Calculations on Sc3ZrN4 (#221) (element: Zr) with r2SCAN, harmonic, at constant volume yield a harmonic heat capacity CV at 298 K (r2SCAN) of 150.4 J/(mol K).
Calculations on ordered In0.875Al0.125As (#216) with r2SCAN+rVV10, harmonic, at constant volume yield a harmonic heat capacity CV at 298 K (r2SCAN) of 47.0 J/(mol K).
With r2SCAN+rVV10, harmonic, at constant volume, we obtain for ZnInSbSe (#160) a harmonic heat capacity CV at 298 K (r2SCAN) of 96.0 J/(mol K).
With r2SCAN, harmonic, at constant volume, we obtain for ordered Zr0.25Ti0.75N (#65) a harmonic heat capacity CV at 298 K (r2SCAN) of 37.8 J/(mol K).
Calculations on GaCr12N6 (#148) with r2SCAN, harmonic, at constant volume yield a harmonic heat capacity CV at 298 K (r2SCAN) of 372 J/(mol K).
Calculations on Cu3GaTe4 (#31) with r2SCAN+rVV10, harmonic, at constant volume yield a harmonic heat capacity CV at 298 K (r2SCAN) of 192.0 J/(mol K).
Calculations on LaRhGa4Ge2 (#123) with r2SCAN, harmonic, at constant volume yield a harmonic heat capacity CV at 298 K (r2SCAN) of 191.2 J/(mol K).
With r2SCAN, harmonic, at constant volume, we obtain for Sc2AlSi2 (#127) a harmonic heat capacity CV at 298 K (r2SCAN) of 109.0 J/(mol K).